First-principles data

Formula; Space group; Method; Result
zinc-blende MgSe; F-43m; r2SCAN+D4; "unit cell volume 207.5 Å³; number of atoms in the cell 8"
WMoNiAl; F4̄3m, No. 216; BEEF-vdW; "unit cell volume 232.1 Å³; number of atoms in the cell 16; volume per atom 14.51 Å³"
NbSSe; P3m1, No. 156; GFN1-xTB (tight binding); "unit cell volume (Z = 4) 194.8 Å³; volume per atom 16.23 Å³"
YSc₂SbTe₃; P2₁/m, No. 11; r2SCAN+rVV10; "unit cell volume 420.0 Å³; number of atoms in the cell 14; volume per atom 30.00 Å³"
Hf₅NiAs₃; P6₃/mcm, No. 193; r²SCAN; "unit cell volume 315.2 Å³; number of formula units Z 2; volume per atom 17.51 Å³"
Ge₅S₂Se₃; R3̄m, No. 166; PET-OMat-S (machine-learned potential); cell volume (hexagonal axes, 30 atoms) 650.1 Å³
lithium nitrate (LiNO₃); R32, No. 155; LDA; "volume of the conventional unit cell (hexagonal axes, 15 atoms) 139.5 Å³; volume per atom 9.298 Å³"
rock-salt SrTe; Fm-3m; vdW-DF3-opt1; cell volume V (8 atoms) 287.1 Å³
zinc silicon nitride (ZnSiN₂); R3m, No. 160; PBEsol+D3(BJ); "volume of the unit cell (hexagonal axes) 123.2 Å³; number of atoms in the cell 12"
Zr₂AlN; P6₃/mmc, No. 194; PBE; "unit-cell volume 133.4 Å³; number of atoms in the cell 8"
Ag₂HgSiS₃Te; Cm, No. 8; PBEsol; unit cell volume (Z = 2) 375.4 Å³
Ba₂SnPbO₆; P4/mmm, No. 123; MACE-MPA-0 (machine-learned potential); conventional cell volume (10 atoms) 155.9 Å³
Ba3CaPt8; R3m; r²SCAN; volume of the unit cell (hexagonal axes, 36 atoms) 742.7 Å³
PdCu₄In; Cmmm, No. 65; HSE06; "volume of the conventional unit cell 168.8 Å³; number of atoms in the cell 12"
C₆H₁₂CaCoO₁₂; C2/c, No. 15; r2SCAN+U+rVV10; conventional cell volume (Z = 4) 1139 Å³
BaBeSiO4; Cm; PBEsol; "cell volume 189.1 Å³; number of atoms in the cell 14"